Calculations on Zn3Mg2TeS4 [P21] with r2SCAN yield a cell volume V of 449.2 Å³ and a number of atoms in the cell of 20.
With r2SCAN, we obtain for W3Au [Pm-3n] a cell volume V of 128.3 Å³, a number of atoms in the cell of 8 and a volume per atom of 16.03 Å³.
Calculations on NiRuSc2 [P4/mmm] with BEEF-vdW yield a cell volume V of 65.38 Å³ and a number of atoms in the cell of 4.
With r²SCAN+U, we obtain for CrLi4O4 [Cmcm] a cell volume V (36 atoms) of 345.2 Å³.
Calculations on Ca6Ag3Ge5 [Cm] with r2SCAN yield a cell volume V (Z = 2) of 663.9 Å³.
Calculations on Cu17Ca2 [R-3m] with r2SCAN yield a cell volume V (hexagonal axes) of 770.6 Å³ and a number of atoms in the cell of 57.
Calculations on HgAg2SCl2 [Cmc21] with r²SCAN+rVV10 yield a cell volume V (24 atoms) of 561.8 Å³ and a volume per atom of 23.41 Å³.
With r2SCAN, we obtain for gallium monoxide (GaO) [Pbca] a cell volume V of 229.0 Å³, a number of atoms in the cell of 16 and a volume per atom of 14.31 Å³.
With PBE, we obtain for Er3O3ICl2 [C2/m] a cell volume V of 851.0 Å³ and a number of formula units Z of 4.
Calculations on V3RbSb5 [P6/mmm] with PBEsol yield a cell volume V of 234.1 Å³, a number of formula units Z of 1 and a volume per atom of 26.01 Å³.
With r2SCAN, we obtain for Ca4ReN4 [P-1] a cell volume V (18 atoms) of 275.4 Å³.
With r2SCAN, we obtain for Zr3KTe6 [R-3] a cell volume V (hexagonal axes) of 1131 Å³ and a number of formula units Z of 3.
Calculations on Mn3In2Si [Cmmm] with r²SCAN+rVV10 yield a cell volume V (12 atoms) of 188.8 Å³ and a volume per atom of 15.74 Å³.
Calculations on InLiSSe [I212121] with optB88-vdW yield a cell volume V of 399.2 Å³ and a number of atoms in the cell of 16.
Calculations on Li3TaS4 [P-43m] with LDA yield a cell volume V (8 atoms) of 204.9 Å³.
With r2SCAN, we obtain for SnTi2Ca2O8 [C2/m] a cell volume V (26 atoms) of 337.4 Å³ and a volume per atom of 12.98 Å³.
Calculations on CoCeSi2 [Cmcm] with r2SCAN yield a cell volume V of 265.6 Å³ and a number of atoms in the cell of 16.
With r²SCAN+D4, we obtain for Sb2Te2Se [R-3m] a cell volume V (hexagonal axes) of 931.8 Å³ and a number of atoms in the cell of 30.
Calculations on PbHfO4 [P21212] with r2SCAN yield a cell volume V (12 atoms) of 154.4 Å³ and a volume per atom of 12.87 Å³.
With r²SCAN+U, we obtain for FeSn(BO3)2 [P-1] a cell volume V of 98.70 Å³ and a number of atoms in the cell of 10.
With r²SCAN+rVV10, we obtain for HgRbCl2F [P21/m] a cell volume V (Z = 2) of 247.2 Å³ and a volume per atom of 24.72 Å³.
With r2SCAN, we obtain for CoNaS2 [C2/c] a cell volume V (Z = 4) of 327.7 Å³ and a volume per atom of 20.48 Å³.
Calculations on BiPtTe [Pmn21] with PBEsol yield a cell volume V (6 atoms) of 154.9 Å³ and a volume per atom of 25.81 Å³.
Calculations on MnCrS2 [P4/mmm] with r2SCAN (remark: doubtful) yield a cell volume V (Z = 1) of 68.34 Å³.
Calculations on Zn2AcSi2 [I4/mmm] with r²SCAN+rVV10 yield a cell volume V (10 atoms) of 195.3 Å³.
Calculations on Sn2Mg5 [Ibam] with r2SCAN yield a cell volume V of 645.7 Å³ and a number of formula units Z of 4.
With PET-MAD-S 1.6 (machine-learned potential), we obtain for Rb2I2Br3Cl [R3m] a cell volume V (hexagonal axes) of 891.8 Å³, a number of formula units Z of 3 and a volume per atom of 37.16 Å³.
Calculations on mercury(I) oxide (Hg2O) [Pn-3m] with PBE+D3(BJ) yield a cell volume V (Z = 2) of 141.3 Å³.
Calculations on PdIn [Pm-3m] with PET-OMat-S (machine-learned potential) yield a cell volume V of 36.19 Å³ and a number of formula units Z of 1.
With r²SCAN+rVV10, we obtain for RhOSe [Iba2] a cell volume V of 2072 Å³ and a number of formula units Z of 48.
Calculations on silver antimony sulfide (AgSbS2) [P2/c] with r2SCAN yield a cell volume V of 356.3 Å³ and a number of formula units Z of 4.
With LDA, we obtain for AgInTe2 [I-42d] a cell volume V of 510.1 Å³ and a number of formula units Z of 4.